Computed values

Al6Ta3V2 (Cmmm, orthorhombic) by PET-OMAD-S (machine-learned potential) => unit cell volume (Z = 2) 339.6 Å³
Cu3SSbTe3 (Cm, monoclinic) by DFT-r2SCAN => unit cell volume (Z = 2) 408.9 Å³
AsNiTi (Pnma, orthorhombic) by DFT-PBE => unit cell volume 166.8 Å³, number of atoms in the cell 12
awaruite (FeNi3) by r2SCAN+D4 => unit cell volume 43.00 Å³, number of atoms in the cell 4, volume per atom 10.75 Å³
Rb14S (R-3, rhombohedral) by DFT-r2SCAN => unit cell volume (hexagonal axes) 3906 Å³, number of atoms in the cell 45
AgCuLa (P4/nmm, tetragonal) by DFT-r2SCAN => unit cell volume (6 atoms) 136.1 Å³
HgMgSe2 (P-4m2, tetragonal) by PET-OMAD-S (machine-learned potential) => unit cell volume 109.6 Å³, number of atoms in the cell 4
LuNPd (P4/mmm, tetragonal) by DFT-PBE => unit cell volume (Z = 1) 45.51 Å³, volume per atom 15.17 Å³
In3Ga2Al3P8 (Cm) by PET-MAD-S 1.6 (machine-learned potential) => unit cell volume 712.6 Å³, number of formula units Z 2
CGe5Si4Sn2 (P1, triclinic) by GFN1-xTB (tight binding) => unit cell volume (Z = 1) 264.1 Å³, volume per atom 22.01 Å³
BaHg2Se4Sn (I222, orthorhombic) by PET-OMat-S (machine-learned potential) => unit cell volume 494.0 Å³, number of atoms in the cell 16, volume per atom 30.88 Å³
ZnS (P63mc) by DFT-PBEsol => unit cell volume 769.7 Å³, number of atoms in the cell 40
Cd2Hg2S3Se (P3m1, trigonal) by MACE-MPA-0 (machine-learned potential) => unit cell volume 221.3 Å³, number of formula units Z 1
GaO3Sc (Pbcn, orthorhombic) by DFT-r2SCAN => unit cell volume (Z = 8) 460.4 Å³
B6Co8Mg3Ni12 (Fm-3m, cubic) by DFT-PBEsol => unit cell volume 1139 Å³, number of atoms in the cell 116, volume per atom 9.820 Å³
wurtzite-kesterite Ag2S4SiZn by DFT-r2SCAN => unit cell volume (16 atoms) 333.3 Å³, volume per atom 20.83 Å³
C3O2Y8 (C2/m, monoclinic) by DFT-r2SCAN => unit cell volume (Z = 2) 514.8 Å³
Cu2Ga3Mg (Immm, orthorhombic) by DFT-r2SCAN => unit cell volume (24 atoms) 372.7 Å³, volume per atom 15.53 Å³
GeSb4Te6I2 (C2221) by DFT-r2SCAN => unit cell volume 1874 Å³, number of formula units Z 4
beta-Ti by WC => unit cell volume (2 atoms) 33.16 Å³
CaC2-type C2Lu by SCAN => unit cell volume (6 atoms) 75.60 Å³, volume per atom 12.60 Å³
Pb4PtS4Se (R-3m, rhombohedral) by DFT-PBEsol => unit cell volume (hexagonal axes) 707.3 Å³, number of atoms in the cell 30
MoSTe (R3m, rhombohedral) by DFT (LDA) => unit cell volume (hexagonal axes, 9 atoms) 180.1 Å³
CuFeO2 (I41/a, tetragonal) by DFT-HSE06 => unit cell volume (64 atoms) 949.1 Å³